DFT results

1. amorphous In0.35Mg0.29Sn0.23Hf0.13O1.535: r²SCAN+rVV10 (remark: a learned potential made the glass) constant-volume specific heat (harmonic approximation, 500 K) 0.465 kJ/(kg K), constant-volume specific heat (harmonic approximation, 600 K) 0.480 kJ/(kg K)